{"compound": "CoNiSi4", "space_group": "P4/mmm", "method": "r2SCAN meta-GGA", "unit-cell volume (6 atoms) [Å³]": 75.84}